Computed values

1. Cs4PaU3O12 (space group Im-3m): r2SCAN+U electron effective mass m_n* (density of states) 4.6 m₀, N_c at 300 K 2.5e+20 per cm³, E(next same-spin CB) − E(lowest CB) 0.00 eV, density-of-states mass m_d* for holes 41 m₀, valence-band effective DOS at 300 K 6.6e+21 per cm³, VB1–VB2 splitting in the spin channel of the VBM 0.00 eV